DFT results

Formula & Symmetry & System & Functional & Result \\
\hline
monoclinic GaNaP & C2/m & carriers: holes & HSE06 with spin-orbit coupling where it matters, averaged at 300 K, over all directions & average hole effective mass (HSE06) 0.616 m₀ \\
tetragonal Br2FrNa & P4/nmm & - & r²SCAN+rVV10 & average electron effective mass 0.34 m₀ \\
Sn3S5Te & P3m1 & on the lattice of Zr3S5Te & rev-vdW-DF2 & density of states N(E) averaged over approximately EF ± 0.2 eV 0.262 states/eV per atom \\
orthorhombic As4Hf2Ni2Pd2Zr & Fmm2 & - & PBEsol & maximum zone-centre vibrational frequency of the computational cell 256.4 1/cm; mixing enthalpy with respect to I-42m Hf2ZrNi4As4 and I-42m Hf2ZrPd4As4 9.154 meV/atom \\